Computed values

Crystal & Space group & Theory & ΔE (vs. Pmn21 phase) [meV/atom] \\
\hline
tetragonal beryllium cadmium oxide (BeCdO₂) & #115 & r2SCAN+D3(BJ) & 98.60 \\